| compound | symmetry | method | remark | mixing energy relative to PtNi₆ and PtCu₆ in the R3̄ structure [meV atom⁻¹] |
|---|---|---|---|---|
| PtCu5Ni | P1 | HSE | doubtful: it includes the strain energy of another functional's geometry | 62.38 |